First-principles data

Formula & Symmetry & Functional & Remark & Theoretical E$_{gap}$ [eV] \\
\hline
CaErAgTe3 & P21/m & HSE06 & 4f levels left out & 1.16 \\
Au1 Cu1 & C2/m, #12 & AM05 & - & 0.00 \\